DFT results

According to MS-B86bl, Cu3C in R-3c, #167 has a unit cell volume (hexagonal axes, 24 atoms) of 268.1 Å³.
According to GGA-PBEsol, Ta4Co7Ge6 in Im-3m, #229 has a cell volume (34 atoms) of 447.5 Å³.
At the RPBE level, CrB-type NbB shows a unit cell volume (Z = 4) of 92.85 Å³.
According to B3LYP, CaGe3Se4 in R3m has a unit cell volume (hexagonal axes, 24 atoms) of 674.9 Å³.
At the r²SCAN+rVV10 level, CsHg4Cl5 in Immm, #71 shows a conventional cell volume of 624.8 Å³ and a number of atoms in the cell of 20.
According to r²SCAN, GeTiO3 in I4/m, #87 has a conventional cell volume of 559.9 Å³ and a number of atoms in the cell of 40.
At the r²SCAN+D4 level, Hg3Sb2Se3 in R3m, #160 shows a unit cell volume (hexagonal axes) of 706.8 Å³, a number of formula units Z of 3 and a volume per atom of 29.45 Å³.
According to rev-vdW-DF2, La2Y2O4I3Br in I4mm, #107 has a conventional cell volume of 582.3 Å³ and a number of atoms in the cell of 24.
At the HISS level, MgCdSn2Sb4 in I-4, #82 shows a volume of the unit cell of 547.1 Å³ and a number of formula units Z of 2.
At the BEEF-vdW level, BaLa2Fe in R3m, #160 shows a conventional cell volume (hexagonal axes, 12 atoms) of 438.6 Å³.
At the SCAN+rVV10 level, Au2ZnGeTe4 in I-4, #82 shows a volume of the unit cell of 458.3 Å³ and a number of formula units Z of 2.
According to DFT-LDA, Co4CdInGe4 in C2/m, #12 has a unit cell volume of 289.4 Å³, a number of atoms in the cell of 20 and a volume per atom of 14.47 Å³.
According to r²SCAN, chalcopyrite ZnSiN2 has a conventional cell volume (Z = 4) of 163.9 Å³ and a volume per atom of 10.24 Å³.
According to r²SCAN+rVV10, Sc2InC MAX phase has a volume of the unit cell (8 atoms) of 147.1 Å³.
At the r²SCAN level, MnRh2Se4 in Fd-3m, #227 shows a unit cell volume (Z = 8) of 1163 Å³.
At the r²SCAN level, BaSrRhNiO6 in F-43m shows a volume of the unit cell (Z = 4) of 493.8 Å³.
At the r²SCAN level, Al2Te3 in Imm2 shows a cell volume V (10 atoms) of 327.8 Å³.
At the GGA-PBEsol level, CoPdNi in Imm2, #44 shows a unit cell volume of 71.47 Å³ and a number of atoms in the cell of 6.
At the PET-OMAD-S (machine-learned potential) level, In5Ga2Sb3As4 in R3m shows a volume of the conventional unit cell (hexagonal axes, Z = 3) of 1229 Å³.
According to GGA-PBEsol, K4SiGeAs4 in I222 has a conventional cell volume of 592.6 Å³ and a number of atoms in the cell of 20.
According to r²SCAN-L, PtCu in Pm-3m, #221 has a volume of the unit cell of 27.48 Å³ and a number of atoms in the cell of 2.
At the r²SCAN level, Pd3Tl in P63/mmc, #194 shows a cell volume of 132.8 Å³ and a number of atoms in the cell of 8.
At the r²SCAN level, YRh2Sn in I4/mmm, #139 shows a unit-cell volume (8 atoms) of 144.0 Å³.
At the r²SCAN level, Cd2SnSiP4 in I-4, #82 shows a volume of the conventional unit cell of 373.1 Å³ and a number of formula units Z of 2.
At the r²SCAN+rVV10 level, CuCoSe2Br4 in Fdd2 shows a cell volume of 1526 Å³ and a number of atoms in the cell of 64.
According to r²SCAN, HfRuN in P3m1, #156 has a unit-cell volume of 40.20 Å³ and a number of formula units Z of 1.
According to vdW-DF2, HfTaCS in P-6m2, #187 has a volume of the unit cell (8 atoms) of 122.5 Å³ and a volume per atom of 15.31 Å³.
At the r²SCAN level, CaMg5Pd2 in Immm, #71 shows a volume of the unit cell (Z = 2) of 350.4 Å³ and a volume per atom of 21.90 Å³.
At the r²SCAN level, WCoP in P-62m, #189 shows a volume of the unit cell (9 atoms) of 108.0 Å³.
According to RPBE, beta-SrCN2 has a cell volume V (hexagonal axes) of 219.0 Å³ and a number of atoms in the cell of 12.
According to r²SCAN, SnSi4 in Imma has a unit-cell volume of 452.2 Å³ and a number of formula units Z of 4.
According to r²SCAN+rVV10, FrK5Cl6 in C2/m, #12 has a cell volume V (Z = 2) of 784.1 Å³.